Calculated properties

Sr2CuO2I2 in I4/mmm by r2SCAN+rVV10 => one-dimensional rms displacement of Sr atoms at 298 K 0.092 Å, one-dimensional rms displacement of Cu atoms at 298 K 0.085 Å, one-dimensional rms displacement of O atoms at 298 K 0.094 Å, one-dimensional rms displacement of I atoms at 298 K 0.108 Å
HfSiTe in P4/nmm by HSE06 + spin-orbit coupling => intrinsic Seebeck coefficient at 300 K with DOS scattering 3 uV/K, intrinsic Seebeck coefficient at 900 K with DOS scattering 9 uV/K
Zr₇Zn in P4/mmm by r²SCAN => bulk modulus B0 91 GPa
non-crystalline indium zinc oxide (In₀.₉Zn₀.₁O₁.₄₅) by r2SCAN+rVV10 (remark: a learned potential made the glass) => cv (harmonic, 100 K) 0.171 J g⁻¹ K⁻¹, cv (harmonic, 150 K) 0.245 J g⁻¹ K⁻¹, cv (harmonic, 200 K) 0.301 J g⁻¹ K⁻¹, cv (harmonic, 250 K) 0.340 J g⁻¹ K⁻¹, cv (harmonic, 300 K) 0.368 J g⁻¹ K⁻¹, cv (harmonic, 400 K) 0.402 J g⁻¹ K⁻¹
Li in Im-3m by vdW-DF3-opt2 (remark: from a calculation that gave no moduli) => second-order elastic constant C44 11.1 GPa, second-order elastic constant C66 11.1 GPa [observed: C44 = 10.8 GPa (single crystal)]
ordered Mg₀.₄Zn₀.₆O in Imm2 by HSE06 => bulk modulus B0 137 GPa
La₂EuPt₃Pb₃ in Amm2 by r²SCAN => volume 24.7 Å³/atom
Ni4Pd in Immm by r²SCAN => Ni 3d partial density of states at the Fermi level per eV per Ni atom 1.25, Pd 4d partial density of states at the Fermi level per eV per Pd atom 0.58